* Cu1 Mg1 Se2 in P4mm: LDA cell volume V 260.1 Å³, number of atoms in the cell 12, volume per atom 21.67 Å³
* Cu4MgO3 in Pm: r²SCAN cell volume V 343.7 Å³, number of atoms in the cell 32
* Mo1 Si2 Ti3 in Cmmm: r²SCAN cell volume V 178.8 Å³, number of formula units Z 2
* α-CsHF2 in I4/mcm: r²SCAN cell volume V 292.5 Å³, number of formula units Z 4, volume per atom 18.28 Å³
* Ga1 N1 O2 Zn2 in Cmc2_1: r2SCAN+D4 cell volume V (24 atoms) 278.2 Å³
* Mo2 Sc1 V1 in P2/m: r²SCAN cell volume V (Z = 1) 64.37 Å³
* MnAl2O4 spinel in Fd-3m: BEEF-vdW cell volume V 570.1 Å³, number of atoms in the cell 56, volume per atom 10.18 Å³
* Mn1 Pd4 Sc5 in P4/mmm: HISS cell volume V 186.1 Å³, number of atoms in the cell 10
* Hf2SnO6 in P-3m1: GGA-PBEsol cell volume V (Z = 1) 97.13 Å³
* Ag4Cl2F3 in C2/c: r²SCAN cell volume V 711.4 Å³, number of formula units Z 4
* CsCl-type TlBr in Pm-3m: r²SCAN cell volume V 63.81 Å³, number of formula units Z 1
* HfZn2Ge in P4/mmm: SCAN+rVV10 cell volume V 62.20 Å³, number of atoms in the cell 4
* B3 Ir6 Pt1 in R3m: r²SCAN cell volume V (hexagonal axes) 365.1 Å³, number of formula units Z 3
* Ra2ZrSnO6 in Fm-3m: PET-MAD-S 1.6 (machine-learned potential) cell volume V 611.7 Å³, number of atoms in the cell 40
* Cl5 Fr1 Tl4 in Immm: r2SCAN+rVV10 cell volume V (Z = 2) 687.8 Å³
* As1 Ga3 In2 Sb4 in R3m: GGA-PBEsol cell volume V (hexagonal axes) 889.8 Å³, number of formula units Z 3